Computed values

Crystal	Symmetry	Case	Method	Remark	Result
Cu$_2$Au$_2$Ga	Cmc2$_1$	-	r²SCAN	-	real part of the relative permittivity at 633 nm -11; optical dielectric constant (imaginary part, 633 nm) 18
glassy InSnGeO$_x$ (In:Sn:Ge = 52:36:12)	-	-	r²SCAN+rVV10	a learned potential made the glass	κ$_{min}$ (Cahill-Pohl, 300 K) 0.92 W m-1 K-1; Cahill minimum lattice thermal conductivity κ$_{min}$ at high temperature 1.0 W m-1 K-1; longitudinal sound velocity v$_l$ 5.07 km/s; transverse acoustic velocity 2.54 km/s
Ca4MgPd5	P4/mmm	-	r²SCAN	-	number of electrons in occupied 4d states per Pd atom 9.7; barycentre of the filled part of the Pd 4d band referenced to the Fermi energy -2.75 eV
ZnWN$_2$	P6$_3$/mmc	-	the study of doping limits (r²SCAN, against HSE06's band edges)	-	depth of the n-type pinning level below the bottom of the conduction band 1.20 eV; VBM-referenced Fermi energy at the hole-doping limit -1.06 eV; minimum of the electron and hole doping limits -1.06 eV
Ca$_3$SnS$_4$	Pm$\bar{3}$m	-	r²SCAN	-	incompressibility 61 GPa
NbCoP	P-62m	(10-10) surface, 20.8 Å film	HSE	-	work function Φ 3.71 eV
ScZr$_2$Mn	I4/mmm	-	r²SCAN	-	incompressibility 74 GPa
La4MgRu	F-43m	neutral Ru vacancy, Ru-rich	r²SCAN	-	energy of formation with atoms fixed at their unrelaxed positions 1.71 eV; ΔM$_{tot}$ 0.0 μB